r²SCAN+rVV10 gives ordered Mg₀.₅Hg₀.₅I (No. 166) an in-plane (ab) hole effective mass of 0.93 m0 and a mh* (∥ c) of 19 m0.

r²SCAN+rVV10 predicts that BaLaCuS₃ (No. 62) has an effective mass of holes in the b direction of 0.78 m0, a mh* (∥ c) of 13 m0 and a hole effective mass along the a axis of 25 m0.

r²SCAN+rVV10 gives Fr2IF (P4/nmm) an in-plane (ab) hole effective mass of 3.8 m0 and a mh* (∥ c) of 27 m0.

DFT-r2SCAN predicts that TlCuNpS₃ (No. 63) has a mh* (∥ c) of 2.1 m0, a hole effective mass along the a axis of 2.4 m0 and an effective mass of holes in the b direction of 13 m0.

DFT-r2SCAN gives NaBaAsF₆ (No. 149) an in-plane (ab) hole effective mass of 7.8 m0 and a mh* (∥ c) of 4.5 m0.

r²SCAN+U gives Ba₃Co₂RuO₉ (No. 8) a hole effective mass at 2° from the c axis of 20 m0, an effective mass of holes in the b direction of 37 m0 and a hole effective mass at 2° from the normal to the bc plane of 42 m0.

r²SCAN+rVV10 predicts that Bi₂OSF₂ (No. 26) has a hole effective mass along the a axis of 0.85 m0, an effective mass of holes in the b direction of 2.5 m0 and a mh* (∥ c) of 3.8 m0.

r²SCAN+rVV10 gives KHg2AlS4 (I222) a mh* (∥ c) of 1.3 m0, an effective mass of holes in the b direction of 1.8 m0 and a hole effective mass along the a axis of 2.5 m0.

r²SCAN+rVV10 predicts that NaLiCu₂I₄ (No. 121) has an in-plane (ab) hole effective mass of 1.5 m0 and a mh* (∥ c) of 3.3 m0.

r²SCAN+rVV10 predicts that ordered Zr₀.₅Ti₀.₅S₂ (No. 10) has a mh* (∥ c) of 0.27 m0, an effective mass of holes in the b direction of 2.5 m0 and a hole effective mass along the a axis of 2.5 m0.

DFT-r2SCAN predicts that Cs₂KSn₂F₇ (No. 12) has an effective mass of holes in the b direction of 2.2 m0, a hole effective mass mh* at 23° to the [10−1] axis of 2.7 m0 and a hole effective mass mh* at 4° to the [101] axis of 5.0 m0.

DFT-r2SCAN gives SrMg3(P2O7)2 (P21/c) a mh* (2° from c*) of 7.0 m0, an effective mass of holes in the b direction of 10 m0 and an effective hole mass along a direction 2° from the a axis of 17 m0.